Calculated properties

DFT (PBEsol) gives CsRbTe [No. 129] a volume of the unit cell of 318.6 Å³, a number of atoms in the cell of 6 and a volume per atom of 53.10 Å³.

r2SCAN meta-GGA gives lithium bicarbonate (LiHCO3) [No. 5] a conventional cell volume (Z = 4) of 242.4 Å³.

PET-OMat-S (machine-learned potential) predicts that Li2ZnTiO4 [No. 187] has a volume of the conventional unit cell (Z = 1) of 86.39 Å³.

r²SCAN+SOC predicts that D0a NbNi3 has a unit cell volume of 96.32 Å³, a number of formula units Z of 2 and a volume per atom of 12.04 Å³.